Calculated properties

When amorphous As11Sb10Se79 is calculated with r²SCAN+rVV10, the density is 4.533 g/cm³ and the mean bond length is 2.459 Å.